DFT results

Crystal & Space group & Method & Mean formation energy of a set of vacancies [eV] \\
\hline
Al$_4$LaMg$_8$ & I4/mmm & DFT-r2SCAN & 0.87 \\
BeNb$_2$Si & P2$_1$/m & DFT-r2SCAN & 3.24 \\